Simulation summary

v2-sregTM gives Cd4Cu2S5O (C2/m) (at 2.5 GPa) an average DOS within approximately ±0.4 eV of the Fermi level of 0.191 states/eV per atom.
r²SCAN+rVV10 predicts that PdSeO3 (C2/m) has an average electron effective mass of 1.20 m0.